When Lu₂Se₃ (lutetium selenide) (P2₁/m) is calculated with hybrid DFT (HSE06), the cell volume (Z = 2) is 251.2 Å³.
We ran DFT (PBE) on TiMo₂NiSi₄ (titanium molybdenum nickel silicide) (Pm) and found that its cell volume (Z = 1) is 110.4 Å³.
When Mg2Pb3S3Se2 (R-3m) is calculated with WC, the cell volume (hexagonal axes) is 705.2 Å³ and the number of formula units Z is 3.
When ordered TiS₀.₅SeTe₀.₅ (Cm) is calculated with vdW-DF-C09, the cell volume (12 atoms) is 262.5 Å³.